{"formula": "LuNiBC", "sg": "P4/nmm", "xc": "r2SCAN+rVV10", "interfacial adhesion work with MgO(001) computed using r2SCAN+rVV10 [J m⁻²]": 0.57}